First-principles data

[r2SCAN+rVV10] Cu2MoTe4 [P-42m]: a = 5.743 angstrom, unit-cell edge length c = 5.989 angstrom, calculated density = 6.166 g cm⁻³, mean nearest-neighbour distance = 2.565 angstrom, mean separation ⟨d⟩ between copper and its 6 closest neighbors = 2.667 angstrom
[r²SCAN] Y2Co2Zn [C2/c]: ρλ along the worst axis = 42.1 ×10⁻¹⁶ Ω m²